Calculated properties

With r2SCAN, we obtain for Bi2Mn3Se2 (C2/m) a unit cell volume of 657.2 Å³ and a number of atoms in the cell of 28.
Calculations on lead(IV) fluoride (I4/mmm) with r2SCAN+D3(BJ) yield a unit cell volume of 138.6 Å³ and a number of formula units Z of 2.